{"compound": "Cl3 K1 Na2", "space_group": "Immm, orthorhombic", "method": "PET-OMAD-S (machine-learned potential)", "unit cell volume [Å³]": 299.7, "number of atoms in the cell": 12}